- YAlGe in #63: PBEsol, quasi-harmonic to first order average linear thermal expansion coefficient at room temperature (PBEsol) 12.5 10⁻⁶/K, mean linear CTE (300–1000 K, PBEsol) 13.1 10⁻⁶/K, GGA-PBEsol mean Grüneisen coefficient at room temperature 1.64
- YAs in #225, on the lattice of ScAs: GGA-PBEsol average nearest-neighbor distance ⟨dNN⟩ 2.705 Å, average of the 6 shortest interatomic distances from the Y site 2.705 Å